DFT results

r2SCAN+rVV10 predicts that C₉H₇N₇ in #7 has a stiffness matrix element C44 of 24.6 GPa, a stiffness matrix element C55 of 7.2 GPa, a stiffness matrix element C66 of 5.6 GPa, a stiffness matrix element C15 of -0.5 GPa, a stiffness matrix element C25 of -4.4 GPa and a stiffness matrix element C35 of -8.2 GPa.
r²SCAN predicts that YbMg₂Cu₉ in #194 has a stiffness matrix element C11 of 175 GPa, a stiffness matrix element C12 of 76.7 GPa, a stiffness matrix element C13 of 70.1 GPa, a stiffness matrix element C33 of 193 GPa and a stiffness matrix element C44 of 43.8 GPa.